{"compound": "Sc2CoSb4", "space_group": "P-4m2, No. 115", "method": "DFT-PBE", "cell volume (7 atoms) [Å³]": 160.4}
{"compound": "CuFeF6", "space_group": "R-3", "method": "DFT-PBE", "conventional cell volume (hexagonal axes, 24 atoms) [Å³]": 325.0}
{"compound": "TiCoPtAl", "space_group": "Pmma, No. 51", "method": "SevenNet-0 (machine-learned potential)", "unit cell volume (Z = 2) [Å³]": 112.6}
{"compound": "Ti5C4", "space_group": "I4/m, No. 87", "method": "DFT-PBEsol", "conventional cell volume (Z = 2) [Å³]": 199.3, "volume per atom [Å³]": 11.07}
{"compound": "Au2P3", "space_group": "C2/m, No. 12", "method": "DFT-r2SCAN", "cell volume (Z = 4) [Å³]": 384.2, "volume per atom [Å³]": 19.21}
{"compound": "WMo", "space_group": "R-3m, No. 166", "method": "DFT (LDA)", "unit-cell volume (hexagonal axes) [Å³]": 93.37, "number of formula units Z": 3}
{"compound": "Hf2IrAl3", "space_group": "P63/mmc, No. 194", "method": "DFT-r2SCAN", "unit cell volume [Å³]": 198.4, "number of atoms in the cell": 12}
{"compound": "alpha-CaAlF5", "space_group": "C2/c", "method": "DFT-r2SCAN", "volume of the unit cell (Z = 4) [Å³]": 365.4}
{"compound": "AgAuCaGeTe4", "space_group": "I-4, No. 82", "method": "DFT (LDA)", "unit cell volume [Å³]": 507.6, "number of atoms in the cell": 16}
{"compound": "Ba2HTeF", "space_group": "I-4m2, No. 119", "method": "r2SCAN+rVV10", "unit cell volume [Å³]": 263.2, "number of formula units Z": 2}
{"compound": "Ca3Ce2HfP6", "space_group": "C2/m, No. 12", "method": "DFT-r2SCAN", "volume of the unit cell [Å³]": 562.1, "number of formula units Z": 2}
{"compound": "PbSnS3", "space_group": "Pnma", "method": "r2SCAN+rVV10", "volume of the unit cell [Å³]": 470.6, "number of atoms in the cell": 20, "volume per atom [Å³]": 23.53}
{"compound": "SnMgSe2", "space_group": "R-3m, No. 166", "method": "PET-OMat-S (machine-learned potential)", "cell volume V (hexagonal axes) [Å³]": 295.1, "number of atoms in the cell": 12}
{"compound": "MgB2HfO6", "space_group": "R-3", "method": "DFT-PBEsol", "unit cell volume (hexagonal axes) [Å³]": 291.9, "number of formula units Z": 3}
{"compound": "K2CoAs2", "space_group": "Amm2", "method": "DFT-r2SCAN", "unit cell volume [Å³]": 531.4, "number of formula units Z": 4}
{"compound": "SrAg3Al2", "space_group": "P6/mmm, No. 191", "method": "PBEsol+D3(BJ)", "conventional cell volume (Z = 1) [Å³]": 115.6}